DFT results

1. WHfS₂Te₂ (space group P3m1, No. 156): r²SCAN+rVV10 volume of the conventional unit cell (6 atoms) 141.9 Å³, volume per atom 23.65 Å³
2. monoclinic B₂S₃: r²SCAN+D3 unit-cell volume 791.6 Å³, number of formula units Z 8
3. Ru₃MgSi₄ (space group P1̄, No. 2): r²SCAN+rVV10 cell volume (16 atoms) 222.6 Å³
4. CuAu-ordered In₀.₅Ga₀.₅Sb (space group P4̄m2, No. 115): r²SCAN+rVV10 unit cell volume (4 atoms) 126.3 Å³
5. CrW₃NbN₅ (space group P3m1, No. 156): MACE-MPA-0 (machine-learned potential) cell volume V (10 atoms) 98.41 Å³
6. PbPtO4 (space group P2/m): PBEsol unit-cell volume (Z = 1) 73.80 Å³
7. ZnCaRb₂F₆ (space group Fm3̄m, No. 225): rev-vdW-DF2 volume of the conventional unit cell (Z = 4) 641.5 Å³
8. IrSbTe (space group Pca2₁, No. 29): PBEsol unit cell volume 262.6 Å³, number of atoms in the cell 12
9. Ga4Sb3P (space group P-43m): LDA unit cell volume (8 atoms) 204.5 Å³
10. HfRu3 (space group Pm-3m): PET-OMAD-S (machine-learned potential) unit cell volume (4 atoms) 59.30 Å³
11. TaNbV16N18 (space group Amm2): r2SCAN unit cell volume 1264 Å³, number of atoms in the cell 144, volume per atom 8.780 Å³
12. Ge₂ZrTiO₆ (space group I4mm, No. 107): PBEsol volume of the unit cell (20 atoms) 263.5 Å³, volume per atom 13.18 Å³
13. Si₂GeC (space group P4̄m2, No. 115): GFN1-xTB (tight binding) unit cell volume (Z = 1) 65.24 Å³
14. RbSiH3 (space group P21/m): PET-OMAD-S (machine-learned potential) cell volume V 169.7 Å³, number of formula units Z 2
15. Co4FeNi3 (space group Im-3m): MEAM (force field) volume of the unit cell 180.0 Å³, number of formula units Z 2
16. CuBS2 (space group I-42d): r²SCANh unit-cell volume (16 atoms) 225.0 Å³, volume per atom 14.06 Å³
17. Hg₇Se₂Te₅ (space group R3m, No. 160): PET-OMat-S (machine-learned potential) unit cell volume (hexagonal axes, 42 atoms) 1478 Å³, volume per atom 35.18 Å³
18. CaGeCO (space group R3m, No. 160): PBEsol conventional cell volume (hexagonal axes, 12 atoms) 199.2 Å³
19. Pt2SeS2Te (space group P1): rVV10 conventional cell volume 127.8 Å³, number of formula units Z 1
20. Ba2MnTeO6 (space group Fm-3m): MACE-MPA-0 (machine-learned potential) (remark: not the ground state) volume of the unit cell 581.5 Å³, number of formula units Z 4
21. Al₂LaSi₂ (space group P3̄m1, No. 164): PBEsol unit-cell volume 106.3 Å³, number of atoms in the cell 5, volume per atom 21.26 Å³
22. CoMnLaSi₂ (space group P4/nmm, No. 129): r2SCAN cell volume V 173.4 Å³, number of atoms in the cell 10
23. Y3N (space group P63/mmc): r2SCAN unit cell volume (8 atoms) 191.1 Å³, volume per atom 23.89 Å³
24. AlAg₂Ti (space group Fm3̄m, No. 225): HISS unit cell volume (Z = 4) 262.4 Å³